DFT-r2SCAN predicts that NaNbB4 [P6/mmm] has a plasma frequency of 2.90 eV, a Fermi-surface rms average of v_F of 7.06 ×10⁵ m/s, a product of resistivity and mean free path of 43.6 ×10⁻¹⁶ Ω m², a plasma frequency along the direction where it is lowest of 1.11 eV, a plasma frequency along the direction where it is highest of 3.46 eV and a figure of merit ρλ along the optimal transport axis of 31.2 ×10⁻¹⁶ Ω m².
r2SCAN+rVV10 predicts that Mo(110) on ZnO(10−10) (wurtzite structure) (remark: this method failed a lab check: a work of adhesion's change between two substrates) has a work of separation (WoS) of 2.30 J m-2, a W_ad (capped at 2γ_metal) of 2.30 J m-2 and an equilibrium contact angle of 109 deg.
DFT-r2SCAN predicts that LuNbSe4 [C2/c] has a min. Se–1NN distance of 2.440 Å and a distance from Se to its farthest first-shell neighbor of 2.972 Å.
DFT-HSE06 predicts that NaRhSe2 [P-3m1] has a calculated band gap E_g of 1.56 eV.